With r²SCAN+rVV10 with HSE06 band edges, we obtain for the InSb(110)/KAuO₂(011) interface a VBO (film − the substrate) of 2.45 eV and a CBO (film − the substrate) of -0.36 eV. With r²SCAN+rVV10 with HSE06 band edges, we obtain for the trigonal SiO₂(01-11)/GeS(100) interface a VBO (film − the substrate) of -3.18 eV and a CBO (film − the substrate) of 3.00 eV. With r²SCAN+rVV10 with HSE06 band edges, we obtain for Fm-3m ZrO2(111) on P63/m Ba4Ta2O9(0001) a VBO (film − the substrate) of -3.74 eV and a CBO (film − the substrate) of -4.34 eV. With r²SCAN+rVV10 with HSE06 band edges, we obtain for P-4m2 InGaP2(100) [zincblende (110)] on P213 RuSi(110) a VBO (film − the substrate) of -0.72 eV and a CBO (film − the substrate) of 0.37 eV. With r²SCAN+rVV10 with HSE06 band edges, we obtain for the Ba₅Sb₄(100)/DyNiSb(100) interface (remark: 4f levels left out) a VBO (film − the substrate) of -0.229 eV and a CBO (film − the substrate) of 0.0525 eV. With r²SCAN+rVV10 with HSE06 band edges, we obtain for the CaSb₂O₆(10-12)/ZnGa₂S₄(100) interface a VBO (film − the substrate) of -2.22 eV and a CBO (film − the substrate) of -0.99 eV. Calculations on the cubic LaAlO₃(110)/rhombohedral GeTe(11-20) interface with r²SCAN+rVV10 with HSE06 band edges yield a VBO (film − the substrate) of -3.46 eV and a CBO (film − the substrate) of 0.702 eV. Calculations on the monoclinic HfZrO₄(10-2) [ferroelectric hafnia (210)]/SnWO₄(010) interface with r²SCAN+rVV10 with HSE06 band edges yield a VBO (film − the substrate) of -1.53 eV and a CBO (film − the substrate) of 2.41 eV. With r²SCAN+rVV10 with HSE06 band edges, we obtain for the BP(111)B/ZnO(0001)A interface a VBO (film − the substrate) of 2.27 eV and a CBO (film − the substrate) of 1.70 eV. With HSE, we obtain for the Si(100)/MgSiAs₂(001) interface, lattice match 3 (remark: this method missed its lab check) a VBO (film − the substrate) of 0.54 eV and a CBO (film − the substrate) of -0.09 eV. With r²SCAN+rVV10 with HSE06 band edges, we obtain for the GaP(110)/Si(110) interface a VBO (film − the substrate) of -0.39 eV and a CBO (film − the substrate) of 0.71 eV. Measurements on the interface of GaP with Si find a conduction band offset of 0.1 eV (in size, film, (111) face, MBE-grown Si/GaP(111) heterojunction, C-V profiling). Measurements on the interface of Si with GaP find a valence band offset of 0.8 eV (Si's edge is the higher, (110) face, amorphous or crystalline Si on GaP(110), photoemission). Calculations on P-43m Cu3NbS4(110) on I-42d CuGaS2(110) with r²SCAN+rVV10 with HSE06 band edges yield a VBO (film − the substrate) of -0.0229 eV and a CBO (film − the substrate) of 0.372 eV.